{"formula": "MgPd4Pt2", "sg": "C2/m", "xc": "DFT (r2SCAN)", "remark": "metallic, and in good metals electrons carry most of the heat", "Pugh's ratio B/G": 2.89, "vl [km/s]": 4.50, "shear sound velocity [km/s]": 2.19, "mean sound velocity vm [km/s]": 2.46, "θD [K]": 296, "minimum lattice thermal conductivity [W/(m·K)]": 0.81}
{"formula": "Ca4Sb2Te", "sg": "I-42d", "xc": "hybrid DFT (HSE06)", "calculated Eg [eV]": 1.9}
{"formula": "Ba2CrNbS6", "sg": "C2/m", "xc": "DFT (r2SCAN)", "NN Cr–S separation [Å]": 2.39, "NN Nb–S separation [Å]": 2.44, "NN Ba–S separation [Å]": 3.14}
{"formula": "SbO(PO4)", "sg": "Fddd", "xc": "DFT (r2SCAN)", "me* along b [m0]": 0.47, "electron effective mass along a [m0]": 0.49, "electron effective mass along the c axis [m0]": 0.50}
{"formula": "Fr4SnTe4", "sg": "P-43m", "xc": "r2SCAN+rVV10", "calculated Eg [eV]": 1.6}
{"formula": "Sc4Zn3CuSn4", "sg": "Imm2", "xc": "DFT (r2SCAN)", "lowest ω_opt(Γ) (< 0 if imaginary) [1/cm]": -78.33}
{"formula": "Pb2Sn6Se7S", "sg": "Cm", "case": "+2% biaxial strain in the (010) plane", "xc": "r2SCAN+rVV10", "atomic volume [Å^3/atom]": 28}
{"formula": "TiCr2AlC2 (chromium titanium aluminium carbide)", "sg": "P63/mmc", "xc": "DFT (r2SCAN)", "upper limit of the phonon spectrum [1/cm]": 705, "average phonon frequency [1/cm]": 390, "ΘD from the first moment of the phonon DOS [K]": 748, "largest gap in the phonon spectrum [1/cm]": 149, "zero-point energy [meV/atom]": 72.5, "constant-volume specific heat capacity at 298 K [J/(g K)]": 0.545}
{"formula": "Ba3MnTa2O9 (barium manganese tantalate)", "sg": "P-3m1", "xc": "r2SCAN+U", "ΔE_hull [meV/atom]": 0.0, "theoretical density [g/cc]": 7.66, "formation enthalpy with spin-orbit coupling [eV atom⁻¹]": -3.255, "lab value": "density = 7.709 g/cm³ (hexagonal perovskite, ceramic, X-ray density)"}
{"formula": "Sc2MgMo", "sg": "Pmmm", "xc": "DFT (r2SCAN)", "avg. Bader charge (Sc) [e]": 1.21, "avg. Bader charge (Mg) [e]": -0.02, "avg. Bader charge (Mo) [e]": -2.41}
{"formula": "BeSiAsP", "sg": "Cc", "xc": "DFT (r2SCAN)", "mean linear CTE at 300 K [ppm/°C]": 5.0, "linear thermal expansivity α averaged over the range 300–1000 K [ppm/°C]": 6.5, "fully quasi-harmonic thermal expansion coefficient at 300 K [ppm/°C]": 5.1, "average Gruneisen parameter at 300 K": 0.74, "(∂P/∂T)_V at 300 K [MPa/K]": 1.3, "zero-point volume expansion [% of volume]": 0.70}
{"formula": "CaLaCuTeSe2", "sg": "Cmcm", "xc": "r2SCAN+rVV10", "ΔE_hull [meV/atom]": 93, "cohesive energy of the solid [eV atom⁻¹]": 4.71, "theoretical density [g/cc]": 5.35, "formation enthalpy with spin-orbit coupling [eV atom⁻¹]": -1.628}
{"formula": "BaCaN4", "sg": "C2", "xc": "hybrid DFT (HSE06)", "density of states N(E) averaged over approximately EF ± 0.4 eV [states/eV per atom]": 0.368}
{"formula": "In2TaNbO8", "sg": "P2", "case": "-1.5% biaxial strain in the (010) plane", "xc": "DFT (r2SCAN)", "lowest ω_opt(Γ) (< 0 if imaginary) [1/cm]": 116.1, "direction-averaged optical dielectric constant": 4.639, "long-wavelength refractive index n∞ averaged over polarisation directions": 2.154}
{"formula": "La2CrPd3As4", "sg": "P-4m2", "xc": "r2SCAN+SOC", "orbital moment of La for c-axis magnetisation [μB]": -0.003}
{"formula": "C12H14Cl4CuF2N2", "sg": "P21/c", "xc": "r2SCAN+rVV10", "electron effective mass m* [m0]": 3.20}
{"formula": "C15 HfMo2(111) on top of hexagonal BeO(0001)A", "xc": "r2SCAN+rVV10", "shortest interatomic distance across the interface [Å]": 2.28, "interface dipole potential [eV]": 0.94}
{"formula": "Fe4Te3Se", "sg": "Imm2", "xc": "r2SCAN+rVV10", "atomic volume [Å^3/atom]": 24}
{"formula": "Hf3NiPd3As4", "sg": "Pm", "case": "at 600 K", "xc": "DFT (r2SCAN)", "remark": "metallic, and in good metals electrons carry most of the heat; the lattice part leaves out scattering by electrons, so may be too high", "a-axis lattice thermal conductivity [W/(m·K)]": 1.1, "lattice thermal conductivity along the b axis [W/(m·K)]": 1.7, "κL along c [W/(m·K)]": 1.5}
{"formula": "marcasite-type CuSe2(101) on top of proustite Ag3AsS3(11-20)", "xc": "r2SCAN+rVV10", "shortest interatomic distance across the interface [Å]": 2.54, "interface dipole potential [eV]": -0.18}
{"formula": "stannite Cu2CdSiTe4", "sg": "I-42m", "case": "-4.5% biaxial strain in the (100) plane, other dimensions held", "xc": "SOGGA11-X", "calculated Eg [eV]": 3.1}
{"formula": "(100)-oriented CsSb2F7 surface", "sg": "C2/c", "case": "terminated by a half-occupied layer of F over SbF, from the bulk band edges", "xc": "hybrid DFT (HSE06)", "surface IP [eV]": 8.0}
{"formula": "LaY4", "sg": "I4/m", "xc": "DFT (r2SCAN)", "ρλ along the worst axis [×10⁻¹⁶ Ω m²]": 31.6}
{"formula": "La3Ag2Ga7", "sg": "R-3m", "xc": "DFT (r2SCAN)", "compression modulus [GPa]": 78}
{"formula": "thenardite-type cadmium orthosilicate", "xc": "revTPSS", "formation energy per atom [eV atom⁻¹]": -1.9}
{"formula": "Ga2SbAs", "sg": "I-42d", "case": "As_Ga", "xc": "r2SCAN+rVV10 with HSE06 band edges", "transition level ε(+2/+1) measured from the VBM [eV]": 0.11, "transition level ε(+2/+1) measured down from the CBM [eV]": 0.96, "transition level ε(+1/0) measured from the VBM [eV]": 0.48, "donor ionization energy (+1/0) [eV]": 0.59}
{"formula": "wurtzite AlN", "sg": "P63mc", "xc": "derived from HSE06 and from an estimate of the branch point (r2SCAN)", "shifted charge neutrality level (CNL) relative to the CBM [eV]": -2.482}
{"formula": "rhombohedral dibismuth triselenide", "case": "Cr_Bi", "xc": "r2SCAN+rVV10 with HSE06 band edges", "number of unpaired electrons per defect of charge 0": 3}
{"formula": "Cr5Rh", "sg": "P4/mmm", "xc": "DFT (r2SCAN)", "formation energy per atom [eV atom⁻¹]": 0.0}
{"formula": "LaInBi3", "sg": "P21/m", "xc": "r2SCAN+rVV10", "absorption cross section per unit volume of a small sphere in water from 400 to 700 nm [μm²/μm³]": 12, "absorption cross section per unit volume of a small sphere in water from 700 to 1350 nm [μm²/μm³]": 3.9}
{"formula": "HfWV2Si4", "sg": "Pmm2", "xc": "MS-B86bl", "formation energy per atom [eV atom⁻¹]": -0.2}
{"formula": "Na2CoHfF8", "sg": "Cmmm", "xc": "r2SCAN+U shifted to the HSE06 gap", "RI (long-wavelength limit)": 1.44, "ε∞": 2.08, "real part of the complex refractive index at 589 nm": 1.45, "birefringence Δn at long wavelengths": 0.035, "birefringence at 589 nm": 0.037, "Vd": 79}